First-principles data

lead dibromide (Cmce, #64) / rev-vdW-DF2 / cell volume V 434.2 Å³ / number of atoms in the cell 12